Calculations on V_O in a-TiO₂ (site-to-site average) with DFT-r2SCAN (remark: the same calculation in HSE06 failed its lab check; a learned potential made the glass) yield an E(+2/0) - E_VBM of 2.85 eV. With r²SCAN+rVV10, we obtain for TaTeSe (P2₁/m, monoclinic) a plasma frequency of 3.62 eV, a root-mean-square Fermi velocity of 4.96 ×10⁵ m/s, a ρ0λ product of 19.4 ×10⁻¹⁶ Ω m², a minimum plasma frequency of 2.00 eV, a maximum plasma energy ħω_p of 4.38 eV and a resistivity–mean free path product along the best axis of 14.3 ×10⁻¹⁶ Ω m². Calculations on GaSbS₃ (Pnma, orthorhombic) with r²SCAN+rVV10 yield a bulk/shear modulus ratio of 1.53, a P-wave velocity VP of 3.32 km/s, a S-wave velocity VS of 1.96 km/s, an average acoustic velocity of 2.18 km/s, a TD of 229 K and an amorphous limit of the lattice thermal conductivity of 0.50 W m-1 K-1. Calculations on Cs₂Pb₂S₃ (P2₁/c, monoclinic) with r²SCAN+rVV10 yield a shortest Pb–S bond length of 2.66 Å and a shortest Cs–S bond length of 3.44 Å.